Na2Sr2TeS4 in C2/m
functional: DFT (r2SCAN)
magnetic moment: 0.00 Bohr magnetons per atom

SrCaSeS in P4mm
functional: vdW-DF-cx
magnetic moment: 0.00 Bohr magnetons per atom

Bi2ZnZr6 in #189
functional: DFT (r2SCAN)
density: 8.36 g/cm3
formation energy with respect to competing phases: -44 meV/atom
crystal binding energy relative to isolated atoms: 4.88 eV/atom
DOS at EF: 0.46 per eV per atom

CuAu-ordered GaSb0.5As0.5
functional: PBE0
remark: doubtful: it includes the strain energy of another functional's geometry
excess enthalpy over a mechanical mixture of F-43m GaSb and F-43m GaAs: 33.57 meV/atom

SrTi(BO3)2 in P63/m
functional: DFT (r2SCAN)
volume: 11.3 Å^3/atom

Cu3ErBa2 in #156, face: (0 0 1)
functional: PBEsol, with faces that a learned potential relaxed and DFT didn't
energy of formation of a 5 nm nanocrystal based on surface slabs optimised with an ML potential instead of DFT: 0.085 eV/atom

ThAc2O4Br2 in #164
functional: hybrid DFT (HSE06)
calculated min. direct gap: 5.50 eV

Ru2CrTiAs2 in #160
functional: DFT (r2SCAN)
magnetic moment: 0.00 Bohr magnetons per atom

O3-NaCoO2 in R-3m, +1% biaxial strain in the (0001) plane
functional: DFT-PBEsol
volume: 9.5 Å^3/atom

ordered W0.25Mo0.75N in #10, under biaxial strain of +2.4% in the (010) plane
functional: DFT (r2SCAN)
a: 5.044 Å
cell parameter along the b axis: 2.800 Å
c: 5.833 Å
density: 10.64 g/cm3
average distance from each atom to its closest neighbor: 2.193 Å
minimum distance from Mo to its nearest neighbors: 2.200 Å

CuHfNS in R-3m
functional: DFT (r2SCAN)
density: 8.54 g/cm3
formation energy with respect to competing phases: 58 meV/atom
crystal binding energy relative to isolated atoms: 5.77 eV/atom

Ti2Mg3B10 in #191
functional: DFT-PBE
formation enthalpy: -0.48 eV/atom